DFT results

spinel CoCr2O4, at the r2SCAN+U geometry by r2SCAN+U with independent particles and HSE06's gap, at long wavelengths => refractive index (RI) 2.14, birefringence magnitude 0.000
lakargiite (CaZrO3) by PBE0, of the electrons alone, at long wavelengths => refractive index (RI) 1.996, birefringence magnitude 0.015; vs expt.: refractive index 2.05 (orthorhombic perovskite, at 589 nm, least principal value)
LiMgVO4 (Cmcm) by B3LYP (remark: of the electrons alone, at long wavelengths) => refractive index (RI) 1.80, birefringence magnitude 0.0221
Hf2TiNb3O9N3 (P21, No. 4) by HSE06, of the electrons alone, at long wavelengths => refractive index (RI) 2.560, birefringence magnitude 0.122
Cs12Li5AuTa6O24 (Cm, No. 8) by r2SCANh, of the electrons alone, at long wavelengths => refractive index (RI) 1.677, birefringence magnitude 0.013
PbF2 (Fm-3m, No. 225) by HSE06+D3 (remark: of the electrons alone, at long wavelengths) => refractive index (RI) 1.75, birefringence magnitude 0.000; vs expt.: refractive index 1.767 (CaF2 type, at 589 nm)
β-GaS, r2SCAN+rVV10 optimized structure by r2SCAN+rVV10 with independent particles and HSE06's gap, at 589 nm => refractive index (RI) 2.62, birefringence magnitude 0.0238; vs expt.: refractive index 2.715 (at 633 nm)
tetragonal scheelite BiVO4 by r2SCAN meta-GGA (remark: of the electrons alone, at long wavelengths) => refractive index (RI) 2.54, birefringence magnitude 0.201; vs expt.: BiVO4 (phase not stated): refractive index 2.45 (single crystal, at 670 nm, mean refractive index)
Ruddlesden-Popper Ca4Ti3O10 by r2SCAN, of the electrons alone, at long wavelengths => refractive index (RI) 2.252, birefringence magnitude 0.035
sellaite (MgF2) by BLYP (remark: of the electrons alone, at long wavelengths) => refractive index (RI) 1.41, birefringence magnitude 0.0139; vs expt.: refractive index 1.38 (tetragonal, anisotropic), size of the birefringence 0.012 (single crystal, green light, optically positive)
BaFeF4 (Cmc21, No. 36), r2SCAN+rVV10 optimized structure by HSE06 hybrid DFT (remark: on the structure from r²SCAN+rVV10, of the electrons alone, at long wavelengths) => refractive index (RI) 1.55, birefringence magnitude 0.0366
Gd3CuO6 (P-1) by HSE06, on the structure from r2SCAN+U, of the electrons alone, at long wavelengths => refractive index (RI) 2.177, birefringence magnitude 0.380
2H-SnS2 by r2SCAN0 (remark: of the electrons alone, at long wavelengths) => refractive index (RI) 2.34, birefringence magnitude 0.575; vs expt.: refractive index 2.16 (at 589 nm, least principal value), size of the birefringence 0.69 (CdI2 type, single crystal, at 690 nm)